First-principles data

Experimentally, BaTiO3 (tetragonal, P4mm) has a smallest direct gap of 3.05 eV (single crystal, 298 K, from k^2 extrapolation, optical absorption edge). rhombohedral BTO was studied in PBEsol+SOC, where its theoretical smallest direct gap equals 2.567 eV.

Within r2SCAN+rVV10, a-Ge17Te83 (at.%) (remark: a learned potential made the glass) is found to have a harmonic heat capacity (500 K) of 0.209 J/(g K) and a harmonic heat capacity (600 K) of 0.210 J/(g K).

Within r2SCAN meta-GGA, Ni2Mg3Gd2 (Cmmm) is found to have an elastic constant (C11) of 69.7 GPa, an elastic constant (C12) of 39.9 GPa, an elastic constant (C13) of 59.4 GPa, an elastic constant (C22) of 77.4 GPa, an elastic constant (C23) of 35.1 GPa and an elastic constant (C33) of 67.2 GPa.

Within optB86b-vdW, Ca3SiF2 (Cmcm) is found to have a hole mass (harmonic mean over directions) of 0.450 m_e.

Within rVV10, Sn3Ge3Se2Te4 (Cm) (3 GPa) is found to have a lowest optical phonon at the zone centre (negative if imaginary) of 43.51 cm⁻¹.

Within LAK, Ru3CN2 (Amm2) is found to have a density of states within about 0.2 eV of the Fermi level of 0.565 states/eV per atom.

Zn3Se2S (Cc) was studied in r2SCAN+SOC, where its valence split off energy equals 0.28 eV, its valence spin splitting equals 0.00 meV and its conduction spin splitting equals 0.00 meV.

Within r2SCAN+rVV10, 119Sn Mössbauer spectroscopy of Bi2SnBa7O2 (I4/mmm) is found to have an isomer shift against CaSnO3 or SnO2 (Sn) of 1.81 mm/s, a quadrupole splitting (Sn) of 0.05 mm/s, a field gradient Vzz (Sn) of -0.59 ×10²¹ V/m² and a field gradient's asymmetry (Sn) of 0.00.

The (10-11) facet of NaAsS2 (R-3) was studied in r2SCAN meta-GGA, where its surface ionization energy equals 5.80 eV.

Within r2SCAN meta-GGA, AlMgGeN3 (P2_1) is found to have a density of 4.07 g/cm³, an energy above competing phases of 15 meV/atom and a cohesive energy of 4.94 eV/atom.

EuK2GeSe5 (P2_1/c) was studied in r2SCAN+rVV10, where its site moments (Eu) equals 6.82 μB.

TlRa2Cu2CmO7 (Pmm2) was studied in r2SCAN+U, where its theoretical least direct gap equals 0.50 eV and its theoretical band gap with spin-orbit coupling equals 0.00 eV.

KZnAs (P63/mmc) was studied in r2SCAN+SOC (remark: The undoped crystal's own electrons and holes change the coefficient by 10 μV/K or more up to 10¹⁸ per cm³ at 900 K, and the second set's often at heavier doping and lower temperature too. Those values hang on the gap, and on giving electrons and holes the same relaxation time. r2SCAN usually makes a gap too narrow. HSE06 gives these bands a gap of 1.15 eV), where its undoped conductivity over relaxation time (600 K) equals 0.0010 ×10¹⁸ per Ω m s and its undoped conductivity over relaxation time (900 K) equals 0.029 ×10¹⁸ per Ω m s.

Mg2AgGa2 (P4/mbm) was studied in r2SCAN meta-GGA, where its unscreened plasma energy of free electrons equals 6.37 eV, its least unscreened plasma energy over polarisations equals 5.65 eV, its lowest plasmon equals 1.96 eV, its width of clear window above plasmon equals 0.00 eV, its plasmonic quality −ε1/ε2 at 633 nm equals 0.44 and its sunlight absorbed by an opaque piece equals 28 %.

PdIn5S8 (F-43m) was studied in r2SCAN meta-GGA, where its density equals 4.94 g/cm³.

CaKRbH4 (I4mm) was studied in DFT (PBEsol), where its lowest optical phonon at the zone centre (negative if imaginary) equals 65.74 cm⁻¹, its mean electronic relative permittivity equals 3.072, its long-wavelength refractive index (mean over directions) equals 1.753 and its birefringence (extraordinary less ordinary index) equals -0.014.

Within TPSS, beryllium peroxide (Pa-3) (remark: doubtful: it includes the strain energy of another functional's geometry) is found to have a formation energy of -1.46 eV per atom.

Ag6TeS2 (C2/m) was studied in HSE06 hybrid DFT, where its theoretical least direct gap equals 0.80 eV, its theoretical band gap with spin-orbit coupling equals 0.46 eV and its theoretical least direct gap with spin-orbit coupling equals 0.77 eV.

The (0001) facet of Hf5Si3 (P6_3/mcm) (top layer a half-occupied layer of Hf, then Hf3Si3) was studied in r2SCAN meta-GGA, where its work function equals 3.41 eV.

Within r2SCAN+DMFT at 600 K with a fixed double counting, AlCoFe2 (F-43m) is found to have a resistivity's change with a tenth of the assumed scattering rate of 1 %, a paramagnet's power factor at 600 K by DMFT of 1.3 μW/(cm K²) and a paramagnet's electronic thermal conductivity at 600 K by DMFT of 7.3 W/(m K).

Within r2SCAN+SOC, Sr2Ca(AsO4)2 (R-3m) is found to have a valence spin splitting of 0.00 meV, a valence spin splitting coefficient α of 0.00 eV Å, a conduction spin splitting of 0.00 meV and a conduction spin splitting coefficient α of 0.00 eV Å.

The (111) facet of Pd3S (Cmcm) was studied in r2SCAN+rVV10, where its surface energy equals 1.44 J/m².

sodium hexachlorohafnate (R-3) (300 K) was studied in r2SCAN+rVV10, where its lattice thermal conductivity equals 1.1 W/(m K), its isotopically pure lattice thermal conductivity equals 1.1 W/(m K), its lattice thermal conductivity in 100 nm grains equals 0.95 W/(m K), its lattice thermal diffusivity equals 0.70 mm²/s, its isochoric heat capacity equals 1.54 MJ/(m³ K) and its heat capacity weighted anharmonic linewidth percent of frequency equals 5.4.

Within Boltzmann equation in the hybrid HSE06, Sc4C3 (I-43d) is found to have a share of the lattice thermal conductivity that is tunnelling between modes at 300 K by the Boltzmann equation in HSE06 of 6.44 %, a ratio of the best direction's lattice thermal conductivity to the worst's at 300 K by the Boltzmann equation in HSE06 of 1.00, a lattice thermal conductivity in its worst direction at 300 K by the Boltzmann equation in HSE06 of 11.75 W/(m K), a mean width of the phonons, as a share of their frequency, at 300 K by the Boltzmann equation in HSE06 of 0.97 %, a mean lattice thermal conductivity at 300 K by the Boltzmann equation in HSE06 of 11.75 W/(m K) and a mean lattice thermal conductivity in HSE06 at 300 K in grains of 50 nm of 7.8 W/(m K).

Within r2SCAN meta-GGA, a neutral silver vacancy in ε-SnAg3 (Wyckoff position 2a at (0.25, 0.25, 0.17), Ag-rich limit) is found to have a formation energy of 0.41 eV.

Within DFT (PBEsol), Zn3CdGe2O8 (R-3m) is found to have an elastic constant C13 of 134.1 GPa, an elastic constant C33 of 252.5 GPa, an elastic constant C44 of 52.72 GPa, a Poisson's ratio (Hill average) of 0.354, a longitudinal speed of sound in a polycrystal of 6.320 km/s and a transverse speed of sound in a polycrystal of 3.007 km/s.

MgCd15O16 (Im-3m) was studied in HSE06 hybrid DFT, where its density equals 7.96 g/cm³ and its energy above competing phases equals 16 meV/atom.

Within r2SCAN+D3, USi2 (I41/amd) is found to have a net magnetic moment of 0.80 μB per atom.

Within r2SCAN meta-GGA, Sn2Lu (Cmcm) is found to have a mean Bader basin volume (Lu) of 16.6 Å³ and a mean Bader basin volume (Sn) of 29.2 Å³.

VAmSiO5 (P-1) was studied in r2SCAN+U, where its energy above hull equals 0.0 meV/atom, its density equals 7.01 g/cm³ and its formation energy with spin-orbit coupling equals -3.077 eV/atom.

Substitutional bromine on the oxygen site in a-O66.67Hf33.33 (average over sites) was studied in HSE06 hybrid DFT (remark: this method failed its lab check; a learned potential made the glass; the carrier often lies away from the defect), where its transition level above valence band (+1/0) equals 4.58 eV, its transition level below conduction band (+1/0) equals 1.03 eV, its transition level above valence band (0/-1) equals 4.55 eV, its transition level below conduction band (0/-1) equals 1.06 eV, its transition level above valence band (+1/-1) equals 4.57 eV and its transition level below conduction band (+1/-1) equals 1.05 eV.

Within rVV10, a neutral Te vacancy (site 4 of 4) in NbWTe4 (P-3m1) (48-atom cell) (remark: doubtful: the cells may differ in a second way, such as a distortion that only some of them made, so their differences needn't come from the stated change) is found to have a density of states within about 0.4 eV of the Fermi level of 0.388 states/eV per atom.